First-principles data

We ran DFT (r2SCAN) on the (110) surface of beta-ZnP₂ (terminated by 2 Zn over ZnP) and found that its surface relaxation Δz of the outer Zn atoms (relative to the slab center, outward positive) is -0.46 Å. When the (100) surface of YSi [Pnma] (ending in Y over Si) is calculated with DFT (r2SCAN), the surface relaxation Δz of the outer Y atoms (relative to the slab center, outward positive) is -0.18 Å. When the (0001) surface of Ga₂Rh₃Sc [P-3m1, trigonal] (terminated by a half layer of Rh over Ga) is calculated with DFT (r2SCAN), the surface relaxation Δz of the outer Rh atoms (relative to the slab center, outward positive) is -0.31 Å. When the (011) surface of C₄H₁₂N₂O₁₀P₂V₂ [P2₁/c, monoclinic] (terminated by O over H) is calculated with r²SCAN+U+rVV10, the surface relaxation Δz of the outer O atoms (relative to the slab center, outward positive) is 0.09 Å. When the (110) surface of ZrBa₃S₅ [I4/mcm, tetragonal] (terminated by a half layer of Ba₂S₂ over BaS₂) is calculated with r²SCAN+rVV10, the surface relaxation Δz of the outer S atoms (relative to the slab center, outward positive) is 0.01 Å and the surface relaxation Δz of the outer Ba atoms (relative to the slab center, outward positive) is -0.34 Å. When the (110) surface of Sr2AlMoO6 [I4/mmm] (ending in half a plane of Sr2O2 over AlMoO4 and Sr2O2) is calculated with r²SCAN+U, the surface relaxation Δz of the outer Sr atoms (relative to the slab center, outward positive) is -0.31 Å and the surface relaxation Δz of the outer O atoms (relative to the slab center, outward positive) is -0.06 Å. When the (001) surface of Cr₂Ag₂GeS₆ [C2/m, monoclinic] (terminated by a half layer of Ag over 3 S) is calculated with DFT (r2SCAN), the surface relaxation Δz of the outer Ag atoms (relative to the slab center, outward positive) is -0.75 Å. We ran DFT (r2SCAN) on the (001) surface of InCa₄Ge₄ [C2/c, monoclinic] (terminated by a half layer of In over Ca) and found that its surface relaxation Δz of the outer In atoms (relative to the slab center, outward positive) is -0.12 Å. We ran DFT (r2SCAN) on the (100) surface of SbO₅S [P-1, triclinic] (terminated by O over S, O, 2 O and O) and found that its surface relaxation Δz of the outer O atoms (relative to the slab center, outward positive) is -0.17 Å. We ran DFT (r2SCAN) on the (001) surface of CrLaS₃ [Pnma, orthorhombic] (terminated by S over La) and found that its surface relaxation Δz of the outer S atoms (relative to the slab center, outward positive) is 0.03 Å. We ran r²SCAN+rVV10 on the (100) surface of Sn₃HgSbP [P2₁/m, monoclinic] (terminated by Sn over Hg) and found that its surface relaxation Δz of the outer Sn atoms (relative to the slab center, outward positive) is -0.09 Å. When the (131) surface of Y₅LaSb₆ [C2/m, monoclinic] (terminated by Y5LaSb6 over Y5LaSb6) is calculated with r²SCAN+rVV10, the surface relaxation Δz of the outer Sb atoms (relative to the slab center, outward positive) is 0.10 Å, the surface relaxation Δz of the outer Y atoms (relative to the slab center, outward positive) is -0.15 Å and the surface relaxation Δz of the outer La atoms (relative to the slab center, outward positive) is 0.01 Å.